First-principles data

TaMnRu2 (space group P4/mmm) / r2SCAN / cell volume: 59.36 Å³ / number of formula units Z: 1 / volume per atom: 14.84 Å³
LiLaTi2O6 (space group P4/mmm) / PBEsol / cell volume: 114.9 Å³ / number of atoms in the cell: 10
NaHf2N3 (space group P-3m1) / PET-OMAD-S+D3(BJ) (machine-learned potential) / cell volume (Z = 1): 72.24 Å³
Y2BiO5 (space group P-1) / r2SCAN+rVV10 / cell volume: 459.2 Å³ / number of atoms in the cell: 32 / volume per atom: 14.35 Å³